S1 Sc2 (space group No. 194); DFT (r2SCAN); interband part of Im ε(ω) at a photon energy of 3 eV 5.7; interband part of Im ε(ω) at a photon energy of 5 eV 7.3